Compound & Symmetry & Method & Remark & Magnetic moment [μB per formula unit] \\
\hline
ReSTe & P-6m2 & LAK & another spin order may be lower & 0.86 \\
Co3ZnH & Pm-3m & DFT-r2SCAN & - & 4.17 \\
Ca2Ir2In & Immm & DFT-r2SCAN & - & 0.00 \\
UCu5Sn & P6_3/mmc & DFT-r2SCAN & - & 0.00 \\
K2CoO2 & P21/c & DFT-r2SCAN & - & 0.00 \\
OsInO4 & P2_1/c & SCAN+rVV10 & other calculations of this phase find no net moment & 2.08 \\
Sr16PaRuTa6O24N8 & P1 & DFT-r2SCAN & the magnetic order is undecided & 0.00 \\
CsTlCu2O2 & Imm2 & r2SCAN+U & - & 0.00 \\